First-principles data

Calculations on a N substitutional on S (N_{S}) in tetragonal ZnGa2S4 (P-42m, no. 111) (growth conditions giving the lowest defect formation energy) with r2SCAN with HSE06 band edges yield a formation energy ΔE_f with the Fermi level at the center of the bandgap of 2.31 eV.
With r2SCAN+rVV10 with HSE06 band edges, we obtain for N on O's site in C11H10O3 (P21) (site 2a at 0.21 1.0 0.91, in equilibrium with the phases into which the crystal would decompose) a formation energy ΔE_f with the Fermi level at the center of the bandgap of 2.03 eV.